Calculated properties

V2Tl2K2O7 (space group P-3m1, No. 164) / r2SCAN meta-GGA / net magnetic moment per formula unit 0.00 μB
MoScCaO4 (space group Imma, No. 74) / HSE06 hybrid DFT / total spin moment 0.00 μB/formula unit